Computed values

| formula | symmetry | theory | result |
|---|---|---|---|
| cubic PbPt<sub>24</sub>Ni<sub>6</sub>Ho | Pm-3m, cubic | r²SCAN | unit-cell volume 482.9 Å³; number of formula units Z 1 |
| NaCuThS3 | Cmcm | r²SCAN | unit-cell volume 545.0 Å³; number of atoms in the cell 24 |
| orthorhombic CuAsTe | Pnma, orthorhombic | r²SCAN | unit-cell volume (12 atoms) 296.2 Å³ |
| trigonal IrKS<sub>2</sub> | P-3m1, trigonal | WC | unit-cell volume (4 atoms) 79.95 Å³ |
| La2SnCl2 | R-3m | rVV10 | unit-cell volume (hexagonal axes) 490.0 Å³; number of atoms in the cell 15 |
| monoclinic TaScS<sub>6</sub> | Pm, monoclinic | SevenNet-l3i5+D3(BJ) (machine-learned potential) | unit-cell volume 150.8 Å³; number of formula units Z 1 |
| Sc2Zr3C5 | R-3m | r²SCAN | unit-cell volume (hexagonal axes, Z = 3) 389.7 Å³ |
| ZrTaC2 | P4/mmm | rSCAN | unit-cell volume 47.77 Å³; number of atoms in the cell 4; volume per atom 11.94 Å³ |
| hexagonal Be<sub>2</sub>Re | P6/mmm, hexagonal | r²SCAN | unit-cell volume (3 atoms) 29.07 Å³ |
| Th3Al2 | P4/mbm | r²SCAN | unit-cell volume 275.6 Å³; number of atoms in the cell 10 |
| L12 Pt<sub>3</sub>Hf | - | optB88-vdW | unit-cell volume (Z = 1) 65.69 Å³ |
| PtNiSi4 | R-3m | r²SCAN | unit-cell volume (hexagonal axes) 262.4 Å³; number of formula units Z 3; volume per atom 14.58 Å³ |